* LaNi₃Ga₂ (space group P6/mmm): r2SCAN elastic constant (C11) 186 GPa, elastic constant (C12) 80.7 GPa, elastic constant (C13) 95.8 GPa, elastic constant (C33) 228 GPa, elastic constant (C44) 60.8 GPa
* Y₅SnBi₄ (space group I4/m): r2SCAN+rVV10 elastic constant (C11) 127 GPa, elastic constant (C12) 34.6 GPa, elastic constant (C13) 18.7 GPa, elastic constant (C33) 144 GPa, elastic constant (C44) 16.8 GPa, elastic constant (C66) 33.5 GPa
* Ag2Sc2SnS6 (space group C2/m): r2SCAN elastic constant (C44) 10.3 GPa, elastic constant (C55) 10.7 GPa, elastic constant (C66) 38.4 GPa, elastic constant (C15) -14.5 GPa, elastic constant (C25) -6.6 GPa, elastic constant (C35) -25.8 GPa
* FeNiSi (space group P63/mmc): r2SCAN elastic constant (C11) 309 GPa, elastic constant (C12) 204 GPa, elastic constant (C13) 93.3 GPa, elastic constant (C33) 354 GPa, elastic constant (C44) 44.2 GPa
* Sc₂TiNi₃ (space group Immm): r2SCAN elastic constant (C11) 165 GPa, elastic constant (C12) 96.1 GPa, elastic constant (C13) 90.8 GPa, elastic constant (C22) 175 GPa, elastic constant (C23) 113 GPa, elastic constant (C33) 173 GPa
* Y2I3 (space group C2/m): r2SCAN+rVV10 elastic constant (C44) 10.9 GPa, elastic constant (C55) 6.8 GPa, elastic constant (C66) 9.8 GPa, elastic constant (C15) 1.2 GPa, elastic constant (C25) -0.9 GPa, elastic constant (C35) -2.3 GPa
* Sc6SeO12 (space group R-3): r2SCAN elastic constant (C15) 16.4 GPa
* Ba₂SiSe₅ (space group Cm): r2SCAN+rVV10 and r2SCAN elastic constant (C46) -2.0 GPa
* YSc2MgRh4 (space group R-3m): r2SCAN elastic constant (C11) 206 GPa, elastic constant (C12) 99.1 GPa, elastic constant (C13) 99.5 GPa, elastic constant (C33) 197 GPa, elastic constant (C44) 59.5 GPa, elastic constant (C14) 4.1 GPa
* Y₆Mg₂₃Sb (space group Fm3̄m): r2SCAN elastic constant (C11) 57.2 GPa, elastic constant (C12) 38.3 GPa, elastic constant (C44) 35.5 GPa
* LaYRh₂In₄ (space group Amm2): r2SCAN elastic constant (C11) 104 GPa, elastic constant (C12) 90.4 GPa, elastic constant (C13) 68.4 GPa, elastic constant (C22) 128 GPa, elastic constant (C23) 61.3 GPa, elastic constant (C33) 135 GPa
* potassium nickel phosphate (space group Pna2₁): r2SCAN+U and HSE06 elastic constant (C11) 90.5 GPa, elastic constant (C12) 45.1 GPa, elastic constant (C13) 35.3 GPa, elastic constant (C22) 87.4 GPa, elastic constant (C23) 46.1 GPa, elastic constant (C33) 99.3 GPa
* Ti₃VS₆ (space group P3̄1c): r2SCAN elastic constant (C11) 167 GPa, elastic constant (C12) 36.0 GPa, elastic constant (C13) 40.2 GPa, elastic constant (C33) 121 GPa, elastic constant (C44) 60.5 GPa, elastic constant (C15) 2.7 GPa
* CaY₅ (space group Amm2): r2SCAN elastic constant (C44) 23.0 GPa, elastic constant (C55) 23.6 GPa, elastic constant (C66) 23.7 GPa
* Y₄In₂O (space group I4/mmm): r2SCAN elastic constant (C11) 145 GPa, elastic constant (C12) 45.5 GPa, elastic constant (C13) 36.3 GPa, elastic constant (C33) 120 GPa, elastic constant (C44) 34.0 GPa, elastic constant (C66) 62.2 GPa
* ZnAlBS₄ (space group I4̄): r2SCAN elastic constant (C11) 105 GPa, elastic constant (C12) 36.3 GPa, elastic constant (C13) 60.2 GPa, elastic constant (C33) 98.0 GPa, elastic constant (C44) 55.0 GPa, elastic constant (C66) 40.6 GPa
* Pd8ZnAs2 (space group Cm): r2SCAN elastic constant (C46) 2.0 GPa
* La₃CBi (space group Pm3̄m): r2SCAN+rVV10 elastic constant (C11) 137 GPa, elastic constant (C12) 31.6 GPa, elastic constant (C44) 35.1 GPa
* Se₂S (space group C2): r2SCAN+rVV10 elastic constant (C46) 5.6 GPa
* In(TeO₃)F (space group P2₁/c): r2SCAN+rVV10 elastic constant (C11) 83.2 GPa, elastic constant (C12) 23.9 GPa, elastic constant (C13) 26.1 GPa, elastic constant (C22) 114 GPa, elastic constant (C23) 15.8 GPa, elastic constant (C33) 92.5 GPa
* SiSeS (space group Ima2): r2SCAN+rVV10 and r2SCAN elastic constant (C44) 10.3 GPa, elastic constant (C55) 5.5 GPa, elastic constant (C66) 1.3 GPa
* Ca2AlGe (space group Amm2): r2SCAN elastic constant (C44) 26.7 GPa, elastic constant (C55) 38.4 GPa, elastic constant (C66) 43.0 GPa
* TaNb (space group P2₁/m): r2SCAN elastic constant (C11) 249 GPa, elastic constant (C12) 159 GPa, elastic constant (C13) 157 GPa, elastic constant (C22) 248 GPa, elastic constant (C23) 158 GPa, elastic constant (C33) 252 GPa
* Sr₂AlGe₂ (space group C2/m): r2SCAN elastic constant (C46) -3.9 GPa
* NiRhP (space group P6̄2m): r2SCAN elastic constant (C11) 291 GPa, elastic constant (C12) 225 GPa, elastic constant (C13) 186 GPa, elastic constant (C33) 283 GPa, elastic constant (C44) 92.8 GPa
* VRh₂Pd (space group P4/mmm): r2SCAN elastic constant (C11) 359 GPa, elastic constant (C12) 170 GPa, elastic constant (C13) 181 GPa, elastic constant (C33) 360 GPa, elastic constant (C44) 159 GPa, elastic constant (C66) 162 GPa
* In₄Sb₂S₉ (space group P3̄c1): r2SCAN elastic constant (C11) 112 GPa, elastic constant (C12) 64.8 GPa, elastic constant (C13) 56.5 GPa, elastic constant (C33) 108 GPa, elastic constant (C44) 24.8 GPa, elastic constant (C14) -0.6 GPa
* Mg4In3Sn2 (space group P-1): r2SCAN elastic constant (C11) 66.5 GPa, elastic constant (C12) 35.6 GPa, elastic constant (C13) 37.8 GPa, elastic constant (C22) 71.1 GPa, elastic constant (C23) 38.9 GPa, elastic constant (C33) 62.3 GPa
* NiP₂TeO₈ (space group P1̄): r2SCAN+U elastic constant (C24) 1.0 GPa, elastic constant (C25) -5.0 GPa, elastic constant (C26) 3.1 GPa, elastic constant (C34) 0.0 GPa, elastic constant (C35) -20.9 GPa, elastic constant (C36) 10.5 GPa
* potassium trifluorochromate(II) (space group P4/mmm): r2SCAN+U elastic constant (C11) 147 GPa, elastic constant (C12) 63.4 GPa, elastic constant (C13) 39.2 GPa, elastic constant (C33) 85.3 GPa, elastic constant (C44) 18.3 GPa, elastic constant (C66) 30.3 GPa
* La₃Pt₄Al₄ (space group Immm): r2SCAN elastic constant (C44) 30.6 GPa, elastic constant (C55) 19.2 GPa, elastic constant (C66) 74.3 GPa
* Ag₆TaVS₈ (space group P4̄m2): r2SCAN+rVV10 and r2SCAN elastic constant (C11) 39.0 GPa, elastic constant (C12) 28.1 GPa, elastic constant (C13) 12.4 GPa, elastic constant (C33) 54.8 GPa, elastic constant (C44) 5.4 GPa, elastic constant (C66) 21.1 GPa